Simulation summary

| Crystal | Space group | Functional | Phonon contribution to the entropy (T = 50 K) [J/(mol K)] | Phonon contribution to the entropy (T = 100 K) [J/(mol K)] | Phonon contribution to the entropy (T = 200 K) [J/(mol K)] | Phonon contribution to the entropy (T = 298 K) [J/(mol K)] | Phonon contribution to the entropy (T = 600 K) [J/(mol K)] | Phonon contribution to the entropy (T = 1000 K) [J/(mol K)] |
|---|---|---|---|---|---|---|---|---|
| Zr₂CoS₄ | Cm, monoclinic | r2SCAN | 14.0 | 51.8 | 130.2 | 189.0 | 303.8 | 391.3 |
| AlInAg₂O₄ | P-3m1, trigonal | r2SCAN | 19.2 | 56.0 | 124.0 | 181.6 | 304.0 | 401.6 |
| LiCdPO4 | Pna21 | r2SCAN | 9.8 | 35.7 | 88.2 | 131.6 | 229.6 | 311.5 |
| monoclinic Cr₃Se₄ | - | r2SCAN | 18.9 | 72.1 | 165.2 | 228.2 | 346.5 | 434.7 |
| NaC3H2O3N3·H2O | P-1 | r2SCAN+rVV10 | 15 | 54 | 126 | 188 | 339 | 484 |
| Ba₃In₂P₄O₁₆ | P2₁/c, monoclinic | r2SCAN | 50 | 155 | 348 | 505 | 850 | 1142 |
| CuSb₆O₁₆S₂ | P-1, triclinic | r2SCAN+rVV10 | 68 | 188 | 395 | 560 | 922 | 1220 |
| Bi₂O₂S | Pnnm, orthorhombic | r2SCAN | 29.0 | 66.5 | 125.0 | 167.0 | 248.5 | 311.0 |